{"formula": "tetragonal samarium gadolinium vanadium oxide SmGdV2O8", "sg": "I-4m2", "xc": "DFT-r2SCAN", "electron density of states mass [m_e]": 0.77, "effective density of conduction states at 300 K [per cm³]": 1.7e+19, "distance to the next conduction band of its spin [eV]": 0.67, "distance to the conduction bottom of the other spin [eV]": 0.06, "hole mass [m_e]": 4.6, "hole density of states mass [m_e]": 6.7}
{"formula": "tetragonal zirconium nickel aluminum silicide Zr2Ni4AlSi3", "sg": "P-4m2", "xc": "DFT-r2SCAN", "mean Bader basin volume (Zr) [Å³]": 13.8, "mean Bader basin volume (Ni) [Å³]": 15.5, "mean Bader basin volume (Al) [Å³]": 5.8, "mean Bader basin volume (Si) [Å³]": 14.1}
{"formula": "tetragonal yttrium platinum aluminum germanide Y2Pt3Al4Ge", "sg": "P-4m2", "xc": "DFT-r2SCAN", "states at Fermi level with spin-orbit coupling [per eV per atom]": 0.50}
{"formula": "orthorhombic bismuth molybdenum oxide BiMoO4", "sg": "Cmcm", "xc": "DFT-r2SCAN", "volume [Å³/atom]": 13.5}
{"formula": "Mo(110) on WO3(−101) (monoclinic tungsten trioxide structure)", "xc": "r2SCAN+rVV10 with HSE06 band edges", "electron barrier [eV]": 0.00}
{"formula": "Cu3Zn4Al", "sg": "C2/m", "xc": "DFT-r2SCAN", "volume [Å³/atom]": 12.9}
{"formula": "rhombohedral scandium tin phosphide Sc2SnP", "sg": "R-3m", "xc": "DFT-HSE06", "calculated band gap [eV]": 0.00}
{"formula": "monoclinic Bi3AsTe3", "sg": "P21/m", "xc": "DFT-HSE06", "calculated least direct gap [eV]": 0.50}
{"formula": "YCoIn4Ga", "sg": "P4/mmm", "xc": "DFT-r2SCAN", "bulk modulus [GPa]": 79}
{"formula": "orthorhombic lithium rhodium tin oxide LiRhSnO4", "sg": "Imma", "xc": "DFT-HSE06", "calculated least direct gap [eV]": 3.40, "calculated band gap with spin-orbit coupling [eV]": 3.39, "calculated least direct gap with spin-orbit coupling [eV]": 3.39}
{"formula": "tetragonal vanadium cobalt phosphide V4Co5P5", "sg": "I-4", "xc": "DFT-r2SCAN", "hole mass (harmonic mean over directions) [m_e]": 2.403}
{"formula": "rhombohedral cobalt gold oxide CoAuO2", "sg": "R-3m", "xc": "r2SCAN+U shifted to the HSE06 gap", "refractive index at long wavelengths": 3.26, "electronic permittivity": 10.6, "refractive index at 589 nm": 4.17, "birefringence at long wavelengths": 0.466, "birefringence at 589 nm": 1.082, "onset of direct absorption at 1 per μm [eV]": 2.36}